Computed values

r²SCAN run on YFe5 in F-43m, cubic finished: interband contribution to ε_2 at 3 eV = 14, interband contribution to ε_2 at 5 eV = 6.5
GGA-PBEsol run on Mn2SnO4 in Cmmm, orthorhombic (remark: without LO-TO splitting) finished: top zone-centre optical mode = 540 cm-1
r2SCAN+U run on Ba3HfV2O9 in C2 finished: average phonon frequency of the Ba atoms = 117 cm-1, average phonon frequency of the Hf atoms = 161 cm-1, average phonon frequency of the V atoms = 300 cm-1, average phonon frequency of the O atoms = 392 cm-1
HSE run on CsTaN2 in I-42d finished: ΔE_f = -0.96 eV/atom
r²SCAN run on Mg8In in I4/mmm, tetragonal finished: unscreened Drude plasma energy = 6.74 eV, smallest eigenvalue of the unscreened plasma frequency tensor = 6.60 eV, lowest plasmon energy = 11.26 eV, LSPR quality factor −ε′/ε″ (λ = 633 nm) = 2.6, solar energy absorption of an opaque layer = 12 %, visible transmittance T_vis at a film thickness of 10 nm = 21 %
GGA-PBEsol run on K6Au2IBr3 in C2, monoclinic finished: Debye temperature (elastic) = 134.2 K
r²SCAN run on 2H-YCuO2 in P63/mmc, hexagonal finished: vibrational Helmholtz free energy at 50 K = 56 meV atom⁻¹, vibrational Helmholtz free energy at 100 K = 53 meV atom⁻¹, vibrational Helmholtz free energy at 200 K = 40 meV atom⁻¹, vibrational Helmholtz free energy at 298 K = 19 meV atom⁻¹, vibrational Helmholtz free energy at 600 K = -83 meV atom⁻¹, vibrational Helmholtz free energy at 1000 K = -276 meV atom⁻¹
r²SCAN run on Ag6Al in C2/m, monoclinic finished: ρλ along the worst axis = 12.0 ×10⁻¹⁶ Ω m²
r²SCAN run on Gd4O5 in Pbca, orthorhombic finished: density = 7.36 g/cm3, energy above the convex hull of competing phases = 50 meV atom⁻¹, cohesive energy (E_coh) = 6.76 eV/atom
r2SCAN+rVV10 run on Sr5Sn2Bi6 in Pbam, orthorhombic finished: ΔE_f = -0.80 eV/atom
r2SCAN+U run on LaCu3Co4O12 in Im-3 finished: B/G = 1.80, longitudinal sound velocity v_L = 7.79 km/s, shear sound velocity = 4.40 km/s, average sound speed v_avg = 4.89 km/s, θ_Debye = 696 K, theoretical minimum κ_L = 2.1 W/m-K
r2SCAN+DMFT at 600 K with a fixed double counting run on Fe3Pd in Fm-3m, cubic, double counting: fixed, bands: r2scan, kelvin: 600 finished: percentage of magnetic-ion-derived states at the poorer edge of the DMFT gap E_g, reported as 0 if E_g is zero or set by a wide band = 0.00 %, site-averaged persistent magnetic moment μ_Fe in DMFT = 2.30 μ_B
HSE run on CoIrZn in I4mm, tetragonal finished: calculated electronic band gap = 0.00 eV
DD-RSH-CAM run on In4As3P in Pmm2, interstitial H finished: (+/0) CTL above the VBM = 0.70 eV, (+/0) CTL below the CBM = 0.00 eV
GGA-PBEsol run on CoNiSi2 in P21/m, monoclinic, 4 + 4 superlattice finished: average distance between Ni and its 10 nearest neighbours = 2.474 angstrom, average distance between Co and its 10 nearest neighbours = 2.470 angstrom
r2SCAN with spin–orbit coupling run on ZnZrF6 in Fm-3m, holes finished: 600 K Seebeck coefficient when doped to 1e+18 carriers per cubic centimeter = 831 uV/K, 600 K Seebeck coefficient when doped to 1e+19 carriers per cubic centimeter = 633 uV/K, 600 K Seebeck coefficient when doped to 1e+20 carriers per cubic centimeter = 434 uV/K, 600 K Seebeck coefficient when doped to 1e+21 carriers per cubic centimeter = 235 uV/K